| formula | space group | functional | remark | result |
|---|---|---|---|---|
| monoclinic Nb₂WMoO₁₁ | P2₁/m | r²SCAN+rVV10 | - | cell volume (30 atoms) 390.0 Å³ |
| trigonal SrGeCO | P3m1 | PBE | - | unit cell volume 79.01 Å³; number of atoms in the cell 4; volume per atom 19.75 Å³ |
| hexagonal CsZnP | P6₃/mmc | PET-OMat-S+D3(BJ) (machine-learned potential) | - | conventional cell volume 167.8 Å³; number of formula units Z 2 |
| KCo2Se2 | I4/mmm | HSE06 | doubtful: it relaxed to a cell whose proportions differ from the given one's by over 8% | unit-cell volume (Z = 2) 220.2 Å³ |